compound, space group, case, method, remark, result
BaLa2Se4, I-42d, holes, HSE06 with spin–orbit coupling, -, absolute Seebeck coefficient S(T = 900 K) at doping level N = 1e+18 cm⁻³ 730 uV/K; absolute Seebeck coefficient S(T = 900 K) at doping level N = 1e+19 cm⁻³ 532 uV/K; absolute Seebeck coefficient S(T = 900 K) at doping level N = 1e+20 cm⁻³ 336 uV/K; absolute Seebeck coefficient S(T = 900 K) at doping level N = 1e+21 cm⁻³ 151 uV/K
Rb2KInF6, I4/m, holes, r2SCAN with spin–orbit coupling, "The holes are so heavy that they may hop rather than move in bands, which the calculation assumes", absolute Seebeck coefficient S(T = 900 K) at doping level N = 1e+18 cm⁻³ 907 uV/K; absolute Seebeck coefficient S(T = 900 K) at doping level N = 1e+19 cm⁻³ 709 uV/K; absolute Seebeck coefficient S(T = 900 K) at doping level N = 1e+20 cm⁻³ 510 uV/K; absolute Seebeck coefficient S(T = 900 K) at doping level N = 1e+21 cm⁻³ 311 uV/K
Suzuki-type Li6MgBr8, Fm-3m, free holes, r2SCAN with spin–orbit coupling, -, absolute Seebeck coefficient S(T = 900 K) at doping level N = 1e+18 cm⁻³ 793 uV/K; absolute Seebeck coefficient S(T = 900 K) at doping level N = 1e+19 cm⁻³ 594 uV/K; absolute Seebeck coefficient S(T = 900 K) at doping level N = 1e+20 cm⁻³ 396 uV/K; absolute Seebeck coefficient S(T = 900 K) at doping level N = 1e+21 cm⁻³ 204 uV/K
triclinic C16H16CdN6O8, P-1, free holes, r2SCAN with spin–orbit coupling, "The holes are so heavy that they may hop rather than move in bands, which the calculation assumes", absolute Seebeck coefficient S(T = 900 K) at doping level N = 1e+18 cm⁻³ 857 uV/K; absolute Seebeck coefficient S(T = 900 K) at doping level N = 1e+19 cm⁻³ 659 uV/K; absolute Seebeck coefficient S(T = 900 K) at doping level N = 1e+20 cm⁻³ 461 uV/K; absolute Seebeck coefficient S(T = 900 K) at doping level N = 1e+21 cm⁻³ 265 uV/K
cubic Ag4(SO4)Te, P2_13, n-type conduction, r2SCAN with spin–orbit coupling, -, absolute Seebeck coefficient S(T = 900 K) at doping level N = 1e+18 cm⁻³ -502 uV/K; absolute Seebeck coefficient S(T = 900 K) at doping level N = 1e+19 cm⁻³ -308 uV/K; absolute Seebeck coefficient S(T = 900 K) at doping level N = 1e+20 cm⁻³ -134 uV/K
triclinic ZnAl2Te3Se, P1, free holes, HSE06 with spin–orbit coupling, -, absolute Seebeck coefficient S(T = 900 K) at doping level N = 1e+18 cm⁻³ 677 uV/K; absolute Seebeck coefficient S(T = 900 K) at doping level N = 1e+19 cm⁻³ 480 uV/K; absolute Seebeck coefficient S(T = 900 K) at doping level N = 1e+20 cm⁻³ 292 uV/K; absolute Seebeck coefficient S(T = 900 K) at doping level N = 1e+21 cm⁻³ 135 uV/K
rhombohedral CoO2H, R-3m, n-type conduction, r2SCAN+U with spin–orbit coupling, -, absolute Seebeck coefficient S(T = 900 K) at doping level N = 1e+18 cm⁻³ -839 uV/K; absolute Seebeck coefficient S(T = 900 K) at doping level N = 1e+19 cm⁻³ -641 uV/K; absolute Seebeck coefficient S(T = 900 K) at doping level N = 1e+20 cm⁻³ -443 uV/K; absolute Seebeck coefficient S(T = 900 K) at doping level N = 1e+21 cm⁻³ -251 uV/K
orthorhombic ordered Ba0.25Sr0.75O, Cmmm, free holes, HSE06 with spin–orbit coupling, -, absolute Seebeck coefficient S(T = 900 K) at doping level N = 1e+18 cm⁻³ 858 uV/K; absolute Seebeck coefficient S(T = 900 K) at doping level N = 1e+19 cm⁻³ 660 uV/K; absolute Seebeck coefficient S(T = 900 K) at doping level N = 1e+20 cm⁻³ 462 uV/K; absolute Seebeck coefficient S(T = 900 K) at doping level N = 1e+21 cm⁻³ 270 uV/K
hexagonal ordered W0.25Mo0.75Se2, P-6m2, n-type conduction, r2SCAN with spin–orbit coupling, "The undoped crystal's own electrons and holes change the coefficient by 10 μV/K or more up to 10¹⁸ per cm³ at 900 K, and the second set's often at heavier doping and lower temperature too. Those values hang on the gap, and on giving electrons and holes the same relaxation time. r2SCAN usually makes a gap too narrow", absolute Seebeck coefficient S(T = 900 K) at doping level N = 1e+18 cm⁻³ -493 uV/K; absolute Seebeck coefficient S(T = 900 K) at doping level N = 1e+19 cm⁻³ -545 uV/K; absolute Seebeck coefficient S(T = 900 K) at doping level N = 1e+20 cm⁻³ -353 uV/K; absolute Seebeck coefficient S(T = 900 K) at doping level N = 1e+21 cm⁻³ -170 uV/K
trigonal CaCd2Sb2, P-3m1, n-type conduction, r2SCAN with spin–orbit coupling, "The undoped crystal's own electrons and holes change the coefficient by 10 μV/K or more up to 10¹⁸ per cm³ at 600 K and up to 10¹⁹ at 900 K, and the second set's often at heavier doping and lower temperature too. Those values hang on the gap, and on giving electrons and holes the same relaxation time. r2SCAN usually makes a gap too narrow. HSE06 gives these bands a gap of 0.56 eV", absolute Seebeck coefficient S(T = 900 K) at doping level N = 1e+18 cm⁻³ -170 uV/K; absolute Seebeck coefficient S(T = 900 K) at doping level N = 1e+19 cm⁻³ -326 uV/K; absolute Seebeck coefficient S(T = 900 K) at doping level N = 1e+20 cm⁻³ -229 uV/K; absolute Seebeck coefficient S(T = 900 K) at doping level N = 1e+21 cm⁻³ -85 uV/K
CaAuAs, P63/mmc, electrons, r2SCAN with spin–orbit coupling, "The undoped crystal's own electrons and holes change the coefficient by 10 μV/K or more up to 10²⁰ per cm³ at 300 K, up to 10²⁰ at 600 K and up to 10²⁰ at 900 K, and the second set's often at heavier doping and lower temperature too. Those values, of which some even have their sign reversed, hang on the overlap, and on giving electrons and holes the same relaxation time. r2SCAN can close a real gap", absolute Seebeck coefficient S(T = 900 K) at doping level N = 1e+18 cm⁻³ 6 uV/K; absolute Seebeck coefficient S(T = 900 K) at doping level N = 1e+19 cm⁻³ 3 uV/K; absolute Seebeck coefficient S(T = 900 K) at doping level N = 1e+20 cm⁻³ -21 uV/K; absolute Seebeck coefficient S(T = 900 K) at doping level N = 1e+21 cm⁻³ -80 uV/K
trigonal SrAg2Se2, P-3m1, free holes, r2SCAN with spin–orbit coupling, "The undoped crystal's own electrons and holes change the coefficient by 10 μV/K or more up to 10¹⁸ per cm³ at 900 K, and the second set's often at heavier doping and lower temperature too. Those values hang on the gap, and on giving electrons and holes the same relaxation time. r2SCAN usually makes a gap too narrow. HSE06 gives these bands a gap of 1.39 eV", absolute Seebeck coefficient S(T = 900 K) at doping level N = 1e+18 cm⁻³ 639 uV/K; absolute Seebeck coefficient S(T = 900 K) at doping level N = 1e+19 cm⁻³ 516 uV/K; absolute Seebeck coefficient S(T = 900 K) at doping level N = 1e+20 cm⁻³ 326 uV/K; absolute Seebeck coefficient S(T = 900 K) at doping level N = 1e+21 cm⁻³ 161 uV/K
monoclinic Li2NbO3, C2/m, n-type conduction, r2SCAN with spin–orbit coupling, "The undoped crystal's own electrons and holes change the coefficient by 10 μV/K or more up to 10¹⁸ per cm³ at 600 K and up to 10¹⁹ at 900 K, and the second set's often at heavier doping and lower temperature too. Those values hang on the gap, and on giving electrons and holes the same relaxation time. r2SCAN usually makes a gap too narrow. HSE06 gives these bands a gap of 1.64 eV", absolute Seebeck coefficient S(T = 900 K) at doping level N = 1e+18 cm⁻³ -59 uV/K; absolute Seebeck coefficient S(T = 900 K) at doping level N = 1e+19 cm⁻³ -334 uV/K; absolute Seebeck coefficient S(T = 900 K) at doping level N = 1e+20 cm⁻³ -368 uV/K; absolute Seebeck coefficient S(T = 900 K) at doping level N = 1e+21 cm⁻³ -177 uV/K
tetragonal Zn2SiTe4, I-42m, free holes, r2SCAN with spin–orbit coupling, -, absolute Seebeck coefficient S(T = 900 K) at doping level N = 1e+18 cm⁻³ 685 uV/K; absolute Seebeck coefficient S(T = 900 K) at doping level N = 1e+19 cm⁻³ 488 uV/K; absolute Seebeck coefficient S(T = 900 K) at doping level N = 1e+20 cm⁻³ 294 uV/K; absolute Seebeck coefficient S(T = 900 K) at doping level N = 1e+21 cm⁻³ 126 uV/K
monoclinic InTeS, P2_1/c, n-type conduction, HSE06 with spin–orbit coupling, -, absolute Seebeck coefficient S(T = 900 K) at doping level N = 1e+18 cm⁻³ -38 uV/K; absolute Seebeck coefficient S(T = 900 K) at doping level N = 1e+19 cm⁻³ -182 uV/K; absolute Seebeck coefficient S(T = 900 K) at doping level N = 1e+20 cm⁻³ -170 uV/K
CuAlCOCl4, P-1, holes, HSE06 with spin–orbit coupling, "The holes are so heavy that they may hop rather than move in bands, which the calculation assumes", absolute Seebeck coefficient S(T = 900 K) at doping level N = 1e+18 cm⁻³ 828 uV/K; absolute Seebeck coefficient S(T = 900 K) at doping level N = 1e+19 cm⁻³ 630 uV/K; absolute Seebeck coefficient S(T = 900 K) at doping level N = 1e+20 cm⁻³ 431 uV/K; absolute Seebeck coefficient S(T = 900 K) at doping level N = 1e+21 cm⁻³ 232 uV/K
rhombohedral ordered Hg0.5Cd0.5Se0.5S0.5, R3m, free holes, HSE06 with spin–orbit coupling, -, absolute Seebeck coefficient S(T = 900 K) at doping level N = 1e+18 cm⁻³ 89 uV/K; absolute Seebeck coefficient S(T = 900 K) at doping level N = 1e+19 cm⁻³ 421 uV/K; absolute Seebeck coefficient S(T = 900 K) at doping level N = 1e+20 cm⁻³ 251 uV/K; absolute Seebeck coefficient S(T = 900 K) at doping level N = 1e+21 cm⁻³ 111 uV/K
La3YO6, R-3, electrons, HSE06 with spin–orbit coupling, -, absolute Seebeck coefficient S(T = 900 K) at doping level N = 1e+18 cm⁻³ -554 uV/K; absolute Seebeck coefficient S(T = 900 K) at doping level N = 1e+19 cm⁻³ -357 uV/K; absolute Seebeck coefficient S(T = 900 K) at doping level N = 1e+20 cm⁻³ -171 uV/K; absolute Seebeck coefficient S(T = 900 K) at doping level N = 1e+21 cm⁻³ -52 uV/K
orthorhombic CaZn3O4, Amm2, n-type conduction, r2SCAN with spin–orbit coupling, -, absolute Seebeck coefficient S(T = 900 K) at doping level N = 1e+18 cm⁻³ -467 uV/K; absolute Seebeck coefficient S(T = 900 K) at doping level N = 1e+19 cm⁻³ -273 uV/K; absolute Seebeck coefficient S(T = 900 K) at doping level N = 1e+20 cm⁻³ -109 uV/K
rhombohedral Bi2Sb2S3, R-3m, n-type conduction, HSE06 with spin–orbit coupling, -, absolute Seebeck coefficient S(T = 900 K) at doping level N = 1e+18 cm⁻³ -40 uV/K; absolute Seebeck coefficient S(T = 900 K) at doping level N = 1e+19 cm⁻³ -73 uV/K; absolute Seebeck coefficient S(T = 900 K) at doping level N = 1e+20 cm⁻³ -195 uV/K; absolute Seebeck coefficient S(T = 900 K) at doping level N = 1e+21 cm⁻³ -93 uV/K
trigonal ordered Mg0.5Zn0.5Se, P3m1, free holes, HSE06 with spin–orbit coupling, -, absolute Seebeck coefficient S(T = 900 K) at doping level N = 1e+18 cm⁻³ 709 uV/K; absolute Seebeck coefficient S(T = 900 K) at doping level N = 1e+19 cm⁻³ 511 uV/K; absolute Seebeck coefficient S(T = 900 K) at doping level N = 1e+20 cm⁻³ 315 uV/K; absolute Seebeck coefficient S(T = 900 K) at doping level N = 1e+21 cm⁻³ 142 uV/K
tetragonal CaO2, I4/mmm, free holes, r2SCAN with spin–orbit coupling, -, absolute Seebeck coefficient S(T = 900 K) at doping level N = 1e+18 cm⁻³ 861 uV/K; absolute Seebeck coefficient S(T = 900 K) at doping level N = 1e+19 cm⁻³ 663 uV/K; absolute Seebeck coefficient S(T = 900 K) at doping level N = 1e+20 cm⁻³ 465 uV/K; absolute Seebeck coefficient S(T = 900 K) at doping level N = 1e+21 cm⁻³ 269 uV/K
clinopyroxene MgGeO3, C2/c, electrons, r2SCAN with spin–orbit coupling, -, absolute Seebeck coefficient S(T = 900 K) at doping level N = 1e+18 cm⁻³ -514 uV/K; absolute Seebeck coefficient S(T = 900 K) at doping level N = 1e+19 cm⁻³ -318 uV/K; absolute Seebeck coefficient S(T = 900 K) at doping level N = 1e+20 cm⁻³ -140 uV/K
tetragonal SrCdBi2, I4/mmm, free holes, HSE06 with spin–orbit coupling, -, absolute Seebeck coefficient S(T = 900 K) at doping level N = 1e+18 cm⁻³ -80 uV/K; absolute Seebeck coefficient S(T = 900 K) at doping level N = 1e+19 cm⁻³ -79 uV/K; absolute Seebeck coefficient S(T = 900 K) at doping level N = 1e+20 cm⁻³ -72 uV/K; absolute Seebeck coefficient S(T = 900 K) at doping level N = 1e+21 cm⁻³ 29 uV/K
orthorhombic ordered In2Se0.5S2.5, Pmmn, free holes, r2SCAN with spin–orbit coupling, "The undoped crystal's own electrons and holes change the coefficient by 10 μV/K or more up to 10¹⁹ per cm³ at 900 K, and the second set's often at heavier doping and lower temperature too. Those values hang on the gap, and on giving electrons and holes the same relaxation time. r2SCAN usually makes a gap too narrow. HSE06 gives these bands a gap of 1.27 eV", absolute Seebeck coefficient S(T = 900 K) at doping level N = 1e+18 cm⁻³ 46 uV/K; absolute Seebeck coefficient S(T = 900 K) at doping level N = 1e+19 cm⁻³ 522 uV/K; absolute Seebeck coefficient S(T = 900 K) at doping level N = 1e+20 cm⁻³ 343 uV/K; absolute Seebeck coefficient S(T = 900 K) at doping level N = 1e+21 cm⁻³ 159 uV/K
cubic perovskite CsSrF3, -, n-type conduction, r2SCAN with spin–orbit coupling, -, absolute Seebeck coefficient S(T = 900 K) at doping level N = 1e+18 cm⁻³ -539 uV/K; absolute Seebeck coefficient S(T = 900 K) at doping level N = 1e+19 cm⁻³ -343 uV/K; absolute Seebeck coefficient S(T = 900 K) at doping level N = 1e+20 cm⁻³ -160 uV/K
thortveitite-type Sc2Ge2O7, -, n-type conduction, HSE06 with spin–orbit coupling, -, absolute Seebeck coefficient S(T = 900 K) at doping level N = 1e+18 cm⁻³ -671 uV/K; absolute Seebeck coefficient S(T = 900 K) at doping level N = 1e+19 cm⁻³ -474 uV/K; absolute Seebeck coefficient S(T = 900 K) at doping level N = 1e+20 cm⁻³ -289 uV/K; absolute Seebeck coefficient S(T = 900 K) at doping level N = 1e+21 cm⁻³ -148 uV/K
cubic Ca4Ta6O19, I23, n-type conduction, HSE06 with spin–orbit coupling, -, absolute Seebeck coefficient S(T = 900 K) at doping level N = 1e+18 cm⁻³ -582 uV/K; absolute Seebeck coefficient S(T = 900 K) at doping level N = 1e+19 cm⁻³ -385 uV/K; absolute Seebeck coefficient S(T = 900 K) at doping level N = 1e+20 cm⁻³ -196 uV/K; absolute Seebeck coefficient S(T = 900 K) at doping level N = 1e+21 cm⁻³ -58 uV/K
hexagonal MgCN2, P6_3/mmc, free holes, r2SCAN with spin–orbit coupling, -, absolute Seebeck coefficient S(T = 900 K) at doping level N = 1e+18 cm⁻³ 794 uV/K; absolute Seebeck coefficient S(T = 900 K) at doping level N = 1e+19 cm⁻³ 596 uV/K; absolute Seebeck coefficient S(T = 900 K) at doping level N = 1e+20 cm⁻³ 399 uV/K; absolute Seebeck coefficient S(T = 900 K) at doping level N = 1e+21 cm⁻³ 208 uV/K
PbFCl-type LaSF, -, free holes, HSE06 with spin–orbit coupling, -, absolute Seebeck coefficient S(T = 900 K) at doping level N = 1e+18 cm⁻³ 758 uV/K; absolute Seebeck coefficient S(T = 900 K) at doping level N = 1e+19 cm⁻³ 560 uV/K; absolute Seebeck coefficient S(T = 900 K) at doping level N = 1e+20 cm⁻³ 364 uV/K; absolute Seebeck coefficient S(T = 900 K) at doping level N = 1e+21 cm⁻³ 184 uV/K
CuGaSeS, Cc, holes, HSE06 with spin–orbit coupling, -, absolute Seebeck coefficient S(T = 900 K) at doping level N = 1e+18 cm⁻³ 704 uV/K; absolute Seebeck coefficient S(T = 900 K) at doping level N = 1e+19 cm⁻³ 507 uV/K; absolute Seebeck coefficient S(T = 900 K) at doping level N = 1e+20 cm⁻³ 317 uV/K; absolute Seebeck coefficient S(T = 900 K) at doping level N = 1e+21 cm⁻³ 156 uV/K
orthorhombic Ba2InAsS5, Cmc2_1, n-type conduction, r2SCAN with spin–orbit coupling, -, absolute Seebeck coefficient S(T = 900 K) at doping level N = 1e+18 cm⁻³ -676 uV/K; absolute Seebeck coefficient S(T = 900 K) at doping level N = 1e+19 cm⁻³ -478 uV/K; absolute Seebeck coefficient S(T = 900 K) at doping level N = 1e+20 cm⁻³ -280 uV/K; absolute Seebeck coefficient S(T = 900 K) at doping level N = 1e+21 cm⁻³ -80 uV/K